crystal & space group & theory & result \\
\hline
CuHg2GaSe4 & I-42m, #121 & r²SCAN+rVV10 & DOS(EF) (with SOC) 0.00 per eV per atom \\
Sc6CoBi2 & P-62m & r2SCAN meta-GGA & DOS(EF) (with SOC) 0.61 per eV per atom \\
SrPtSbO6 & P312 & r2SCAN meta-GGA & DOS(EF) (with SOC) 0.50 per eV per atom \\
LaRhIrGe2 & I-4m2, #119 & r2SCAN meta-GGA & DOS(EF) (with SOC) 0.36 per eV per atom \\
Ca2ZnBiN & P4/mmm, #123 & r2SCAN meta-GGA & DOS(EF) (with SOC) 0.12 per eV per atom \\
V2Rh3Pt3 & Pmmm & r2SCAN meta-GGA & DOS(EF) (with SOC) 0.96 per eV per atom; cohesive energy Ec including the spin-orbit interaction 5.54 eV/atom \\
La2U2Se9 & Pmma, #51 & r²SCAN+rVV10 & DOS(EF) (with SOC) 0.26 per eV per atom \\
Sc2MgSn3 & C2/c, #15 & r2SCAN meta-GGA & DOS(EF) (with SOC) 0.44 per eV per atom \\
Pd2Cu5Au & I4/mmm, #139 & r2SCAN meta-GGA & DOS(EF) (with SOC) 0.29 per eV per atom \\
Ni2AuGa & P4/mmm & r2SCAN meta-GGA & DOS(EF) (with SOC) 0.31 per eV per atom \\
TmWC2 & Pnma, #62 & r2SCAN meta-GGA & DOS(EF) (with SOC) 0.29 per eV per atom \\
Ca8Ir2Ag & Cm, #8 & r2SCAN meta-GGA & DOS(EF) (with SOC) 0.50 per eV per atom \\
Pt8B2P & C2/m, #12 & r2SCAN meta-GGA & DOS(EF) (with SOC) 0.42 per eV per atom; cohesive energy Ec including the spin-orbit interaction 5.40 eV/atom \\
NbPd4Pt & Cmmm & r2SCAN meta-GGA & DOS(EF) (with SOC) 0.67 per eV per atom \\
Ba6AgI5 & C2/m, #12 & r²SCAN+rVV10 & DOS(EF) (with SOC) 0.52 per eV per atom \\
Au2SbTe2 & P-3m1 & r²SCAN+rVV10 & DOS(EF) (with SOC) 0.55 per eV per atom \\
PtAuSn6 & C2/m, #12 & r2SCAN meta-GGA & DOS(EF) (with SOC) 0.49 per eV per atom \\
CrFe3Sb4 & P-3m1, #164 & r2SCAN meta-GGA & DOS(EF) (with SOC) 0.55 per eV per atom \\
La6Ir3Ga & P21/m & r2SCAN meta-GGA & DOS(EF) (with SOC) 0.61 per eV per atom \\
SrCuBiSb & P4/nmm & r²SCAN+rVV10 & DOS(EF) (with SOC) 0.44 per eV per atom \\
PuAuSbH & P4/nmm, #129 & r2SCAN meta-GGA & DOS(EF) (with SOC) 0.47 per eV per atom \\
Ti6InSn & Pm-3, #200 & r2SCAN meta-GGA & DOS(EF) (with SOC) 0.71 per eV per atom \\
ZrTaPd14 & P4/mmm, #123 & r2SCAN meta-GGA & DOS(EF) (with SOC) 0.81 per eV per atom \\
V6AuSn & Pm-3, #200 & r2SCAN meta-GGA & DOS(EF) (with SOC) 1.06 per eV per atom \\